| Compound | Symmetry | Functional | Lattice vibrational entropy at 50 K [J/(mol K)] | Lattice vibrational entropy at 100 K [J/(mol K)] | Lattice vibrational entropy at 200 K [J/(mol K)] | Lattice vibrational entropy at 298 K [J/(mol K)] | Lattice vibrational entropy at 600 K [J/(mol K)] | Lattice vibrational entropy at 1000 K [J/(mol K)] |
|---|---|---|---|---|---|---|---|---|
| InLa2O2 | I4/mmm | DFT-r2SCAN | 28.5 | 67.0 | 127.0 | 169.5 | 251.5 | 314.0 |
| Ga3Ca3SbSi2O14 | P321 | DFT-r2SCAN | 34 | 115 | 285 | 432 | 759 | 1033 |
| Ni5O8 | C2/m | r2SCAN+U | 5 | 30 | 104 | 182 | 367 | 521 |
| MoNaRb2F6 | Fm-3m | r2SCAN+U | 40 | 115 | 235 | 319 | 483 | 608 |